Calculated properties

Task: estimate the r2SCAN result for Co3ZnC in Pm-3m.
Answer: unit cell volume (Z = 1) 51.55 Å³

Q: What does r2SCAN+rVV10 give for C8H6ClNO in P21/c?
A: The cell volume V (Z = 4) is 705.8 Å³.

Task: estimate the PET-OMat-S (machine-learned potential) result for Cu3PtNi2Ir3 in P31m.
Answer: cell volume (9 atoms) 118.6 Å³

Task: estimate the r2SCAN result for Ir9Rh2Ni in P4/mmm.
Answer: unit cell volume 166.7 Å³, number of formula units Z 1 and volume per atom 13.89 Å³